Simulation summary

Task: estimate the DFT-r2SCAN result for YScLu4Ta2O14 in C2/m.
Answer: cell volume (Z = 2) 551.6 Å³

Task: estimate the DFT-r2SCAN result for LiYbAs in P-62m.
Answer: unit-cell volume (9 atoms) 180.8 Å³ and volume per atom 20.09 Å³

Task: estimate the PET-MAD-S 1.6 (machine-learned potential) result for ScInAl2N4 in Pm.
Answer: volume of the unit cell 99.60 Å³, number of formula units Z 1 and volume per atom 12.45 Å³

Task: estimate the DFT-PBEsol result for Ga2Al2NP3 in C2.
Answer: unit-cell volume 278.9 Å³ and number of formula units Z 2

Q: What does HSEsol give for Li3NbSeS3 in I-43m?
A: The unit-cell volume is 1101 Å³ and the number of atoms in the cell is 64.

Task: estimate the DFT-PBEsol result for ZnCdHgSe3 in P3m1.
Answer: unit cell volume (Z = 1) 158.3 Å³

Q: What does PBE+D3(BJ) give for Ag in Im-3m?
A: The unit cell volume is 33.96 Å³ and the number of atoms in the cell is 2.

Task: estimate the DFT-r2SCAN result for GeNbO4 in P1.
Answer: unit-cell volume (Z = 4) 344.9 Å³

Q: What does vdW-DF-C09 give for CoAgSi2 in Pmn21 (remark: doubtful: it relaxed to a cell whose proportions differ from the given one's by over 8%)?
A: The conventional cell volume (8 atoms) is 112.5 Å³.

Q: What does r2SCAN+rVV10 give for InAl2As3 in Cc?
A: The unit-cell volume is 583.9 Å³ and the number of formula units Z is 4.

Task: estimate the PET-OMat-S (machine-learned potential) result for B11 TiAg.
Answer: unit cell volume (4 atoms) 69.93 Å³

Task: estimate the PET-MAD-S 1.6 (machine-learned potential) result for fcc Mo.
Answer: unit cell volume (4 atoms) 63.85 Å³

Task: estimate the DFT-r2SCAN result for Cs2FeAs2 in Ibam.
Answer: cell volume 709.8 Å³ and number of atoms in the cell 20

Q: What does DFT-PBEsol give for KInHf2Se6 in Amm2?
A: The volume of the unit cell is 560.5 Å³, the number of formula units Z is 2 and the volume per atom is 28.02 Å³.

Task: estimate the DFT (LDA) result for PbZrO2Se in P4/mmm.
Answer: unit cell volume (Z = 1) 90.60 Å³

Task: estimate the SevenNet-0 (machine-learned potential) result for L12 Fe3Ni in Pm-3m.
Answer: volume of the unit cell 46.37 Å³ and number of formula units Z 1

Q: What does MACE-MPA-0 (machine-learned potential) give for In2S3 in R-3c?
A: The unit cell volume (hexagonal axes) is 678.9 Å³ and the number of formula units Z is 6.

Task: estimate the HISS result for Sn3SiGe in R3m.
Answer: cell volume (hexagonal axes) 860.7 Å³ and number of formula units Z 6

Task: estimate the DFT-r2SCAN result for KGe2N3 in Cmc21.
Answer: unit cell volume 313.2 Å³ and number of atoms in the cell 24

Q: What does DFT-r2SCAN give for PbMg3S4 in R3m?
A: The cell volume V (hexagonal axes, Z = 3) is 604.9 Å³.

Q: What does PET-MAD-S 1.6 (machine-learned potential) give for MgSe in R3m?
A: The volume of the unit cell (hexagonal axes, 18 atoms) is 475.1 Å³ and the volume per atom is 26.39 Å³.

Q: What does SevenNet-l3i5 (machine-learned potential) give for Cu4SSe in Amm2?
A: The unit cell volume is 210.5 Å³ and the number of formula units Z is 2.

Task: estimate the DFT-PBE result for CsRbPdC2 in P3m1.
Answer: conventional cell volume 144.2 Å³ and number of formula units Z 1

Q: What does BEEF-vdW give for Li4SrAs2 in R-3m?
A: The volume of the conventional unit cell (hexagonal axes, 21 atoms) is 406.9 Å³ and the volume per atom is 19.38 Å³.